According to r2SCAN+rVV10, C12H24Al2F12N24Zn3 in R-3 has a formation energy of -0.81 eV/atom.
According to DFT (r2SCAN), a (0001)-oriented Ba$_{6}$Pd$_{2}$Ag surface in P-31m, No. 162 (a half-occupied layer of Ag termination above 3 Ba) has an outer atoms move out from slab middle (Ag) of -0.03 Å.
According to DFT (r2SCAN), La$_{2}$ScZn$_{3}$ in P6$_{3}$/mmc, No. 194 has a unscreened plasma energy of free electrons of 3.05 eV, a least unscreened plasma energy over polarisations of 2.46 eV, a lowest plasmon of 4.49 eV, a width of clear window above plasmon of 0.00 eV, a plasmonic quality −ε1/ε2 at 633 nm of 0.50 and a sunlight absorbed by an opaque piece of 32 %.
At the hybrid DFT (HSE06) level, Ca$_{2}$LaFe$_{3}$O$_{8}$ in Pmc2$_{1}$, No. 26 shows a sizes of the largest moments within atomic spheres (Fe) of 3.93 μB and a sizes of the largest moments within atomic spheres (O) of 0.12 μB.
At the r2SCAN+U level, a (001)-oriented Ba$_{2}$W$_{3}$O$_{10}$ surface in C2/m, No. 12 (Ba termination above Ba and O, from the bulk band edges) shows a surface electron affinity of 1.23 eV.
At the HSE06+SOC level, Zr3Pd4Bi2Sb2 in I-42m shows a undoped Seebeck coefficient with scattering by density of states (300 K) of -885 μV/K, a undoped Seebeck coefficient with scattering by density of states (600 K) of -421 μV/K and a undoped Seebeck coefficient with scattering by density of states (900 K) of -259 μV/K.
According to DFT (r2SCAN), CaZnF4 in I41/a has a density of 3.97 g/cm³, an energy above competing phases of 13 meV/atom and a cohesive energy of 4.58 eV/atom.
According to DFT (r2SCAN), Ti6PtIn in Pm-3 has a density of 7.35 g/cm³, an energy above competing phases of 31 meV/atom, a cohesive energy of 4.94 eV/atom and a states at Fermi level of 1.05 per eV per atom.
At the hybrid DFT (HSE06) level, BaAgZn$_{2}$Ga in Imm2, No. 44 (at 3 gigapascals) shows a volume of 22.0 Å³/atom.
At the DFT (r2SCAN) level, a (201)-oriented La$_{5}$Pb$_{2}$Ge$_{2}$ surface in Cmce, No. 64 shows a surface energy of 0.86 J/m2.
At the r2SCAN shifted to the HSE06 gap level, SrSnWO$_{6}$ in P-31c, No. 163 shows a refractive index at 589 nm (across c) of 2.08 and a refractive index at 589 nm (along c) of 1.96.
According to r2SCAN+SOC, Sn$_{6}$Ge$_{2}$Te$_{3}$Se$_{5}$ in I4/mmm, No. 139 (remark: doubtful: it includes the strain energy of another functional's geometry) has a formation energy of -0.25 eV/atom.